Simulation summary

With r2SCAN+rVV10, we obtain for MnClF [P4/mmm] a unit cell volume of 53.19 Å³ and a number of formula units Z of 1.
Calculations on rock-salt MgSe [Fm-3m] with DFT (LDA) yield a cell volume V of 160.5 Å³ and a number of atoms in the cell of 8.
With MACE-MPA-0 (machine-learned potential), we obtain for Hf₂ZrTiO₈ [Pmm2] a conventional cell volume (12 atoms) of 134.7 Å³.
Calculations on Ag₆InSn [P4/mmm] with LAK yield a volume of the conventional unit cell of 165.7 Å³, a number of formula units Z of 1 and a volume per atom of 20.71 Å³.
Calculations on Nb₂SC MAX phase [P6₃/mmc] with DFT-PBEsol yield a unit cell volume of 106.7 Å³ and a number of atoms in the cell of 8.
With DFT-r2SCAN, we obtain for Sr₁₁Os₄O₂₄ [C2/c] a volume of the unit cell of 2192 Å³ and a number of atoms in the cell of 156.
With DFT-PBEsol, we obtain for Cr3Si-type Nb₃Sb a cell volume (8 atoms) of 143.6 Å³ and a volume per atom of 17.95 Å³.
With DFT-HSE06, we obtain for LaZnNS [P6₃mc] a volume of the unit cell (8 atoms) of 155.9 Å³ and a volume per atom of 19.49 Å³.
With r2SCAN+U, we obtain for LiMgVO₄ [R3̄] a cell volume (hexagonal axes) of 1643 Å³ and a number of formula units Z of 18.
Calculations on bismuth disulfide [C2/m] with DFT-PBEsol yield a cell volume V (24 atoms) of 556.0 Å³ and a volume per atom of 23.17 Å³.
With r2SCAN+rVV10, we obtain for Li₃Rh₆SiGe₂ [Immm] a cell volume of 293.3 Å³ and a number of atoms in the cell of 24.
With DFT-r2SCAN, we obtain for TaNiAl [Imma] a unit cell volume (12 atoms) of 166.0 Å³.
Calculations on MgZn3O4 [P3m1] with SevenNet-0+D3(BJ) (machine-learned potential) yield a unit cell volume of 193.4 Å³ and a number of atoms in the cell of 16.
Calculations on BaCu₆Al₅ [I4̄2d] with DFT-r2SCAN yield a unit cell volume of 744.0 Å³, a number of formula units Z of 4 and a volume per atom of 15.50 Å³.
With SevenNet-0 (machine-learned potential), we obtain for Ba₃ZrSn₂O₉ [P4/mmm] a conventional cell volume (15 atoms) of 224.1 Å³ and a volume per atom of 14.94 Å³.
Calculations on Na2Ni2N [P4/mmm] with DFT-r2SCAN yield a unit cell volume of 66.35 Å³ and a number of atoms in the cell of 5.